Simulation summary

We ran r2SCAN shifted to the HSE06 gap on CdZn2(BO3)2 (P1) and found that its direct absorption onset at α = 1 μm⁻¹ is 4.85 eV, its calculated absorption onset relative to the band gap is 0.77 eV, its direct absorption onset at α = 10 μm⁻¹ is 6.12 eV, its direct optical absorption coefficient α at λ = 589 nm is 0.00 per μm and its ideal solar cell efficiency η (thickness L = 0.5 μm, direct absorption) is 0.0 %.